DFT results

Crystal; Space group; Case; Functional; Thermopower at 600 K for electron doping of 10²⁰ cm⁻³ in the DOS scattering model [uV/K]; Thermoelectric power for 10²⁰ holes/cm³ at 600 K in the DOS scattering model [uV/K]
BiRhTe; P213, no. 198; temperature: 600, bands: hse06, doping: 20; Boltzmann transport with scattering in proportion to the density of states (r²SCAN's bands fitted to HSE06's, with spin-orbit coupling); -193; 143